| Formula | Space group | System | Method | Remark | Result |
|---|---|---|---|---|---|
| LaSn₃Ti | P6₃/mmc, hexagonal | - | r²SCAN | - | reflectance (450 nm) 54 %; reflectance (550 nm) 60 %; reflectance (633 nm) 57 %; reflectance (650 nm) 56 % |
| Fe2Co2Ni2GaAl | P-4m2 | - | r²SCAN | - | states at the Fermi level 0.46 per eV per atom |
| W4O4(PO4)5 | Cc | - | HSE | - | theoretical band gap 1.29 eV |
| hafnon (hafnium silicate) | - | complex formed by a P dopant on a Si site and a La dopant on a Hf site (PSi–LaHf) | HSE | - | binding energy (positive if they attract) (La_Hf(0) + P_Si(+1) → La_Hf–P_Si(+1)) 0.09 eV; binding energy (positive if they attract) (La_Hf(-1) + P_Si(+1) → La_Hf–P_Si(0)) 0.52 eV; binding energy (positive if they attract) (La_Hf(-1) + P_Si(-1) → La_Hf–P_Si(-2)) 0.12 eV |
| Sn₃Sr | R-3m, rhombohedral | (0001) surface plane, top layer Sr, then 3 Sn | r²SCAN | - | outer atoms move out from slab middle (Sr) -0.09 Å |
| CsOH·2H₂O | Pca2₁, orthorhombic | Pr dopant on a Cs site (PrCs) | HSE | further charges may be stable; 4f levels left out | transition level above valence band (+2/0) 5.45 eV; transition level below conduction band (+2/0) 0.97 eV |
| Sc3CuAl | Cmcm | - | r²SCAN | - | states at the Fermi level 0.68 per eV per atom |
| TiSnO4 | I41md | - | r²SCAN | - | bulk over shear modulus 2.12; longitudinal sound speed 7.94 km/s; transverse sound speed 4.27 km/s; mean sound speed 4.77 km/s; Debye temperature 633 K; minimum lattice thermal conductivity 1.8 W/(m K) |